First-principles data

At the r²SCAN+U shifted to the HSE06 gap level, CuGaCrO4 (P4122) shows an index of refraction at 589 nm for light polarized perpendicular to the c-axis of 2.14 and an index of refraction for c-polarized light (589 nm) of 1.99.
According to r²SCAN with HSE06 band edges, the O vacancy in CaAl2O(BO3)2 (R-3c) (crystallographic site 6a located at 0, 0, 0.25) (remark: further charges may be stable) has an E_ZPL (electron capture, initial charge +1) of 4.10 eV, a relaxation energy for electron capture in charge state +1 of 1.57 eV, a ⟨ħω⟩ (e⁻ capture, initial q = +1) of 72 meV, a lower bound on the HR factor for electron capture at charge +1 of 21.9, a classical activation energy for non-radiative electron capture by a centre of charge +1 of 1.01 eV and a photoluminescence peak energy for radiative recombination of a conduction-band electron with the defect in charge state +1 of 2.52 eV.
According to a dielectric-dependent hybrid + SOC, the KTaO3/SrHfxTi1−xO3 (x = 0.75) heterojunction on KTaO3(001) has a VBO (KTaO3 − SrHf0.75Ti0.25O3) of -0.0239 eV, a theoretical energy gap of KTaO3 of 3.77 eV and a theoretical energy gap of SrHf0.75Ti0.25O3 of 4.92 eV.
According to PBEsol, Ba6S5Te (C2/m) has a static relative permittivity of 15.8.
According to r²SCAN+rVV10, AlGaAs2(100) [zincblende (110)]/CaMg2Sb2(0001) has a work per unit area to separate the interface into two free surfaces of 0.81 J/m^2, a d_min (film–substrate) of 2.55 angstrom and an interfacial dipole of 1.10 eV.
At the r²SCAN level, Zr3Mn (Cmcm) shows an average volume per atom of 21.3 Å^3/atom.
At the r²SCAN level, Ce5YN6 (C2/m) shows a net magnetization of 0.28 μ_B/atom.
According to HSE06 + SOC, electrons in AgTaTeO6 (P-31c) has a Seebeck coefficient (1e+18 cm⁻³ doping, 300 K) of -538 μV K⁻¹, a Seebeck coefficient (1e+19 cm⁻³ doping, 300 K) of -342 μV K⁻¹, a Seebeck coefficient (1e+20 cm⁻³ doping, 300 K) of -160 μV K⁻¹ and a Seebeck coefficient (1e+21 cm⁻³ doping, 300 K) of -26 μV K⁻¹.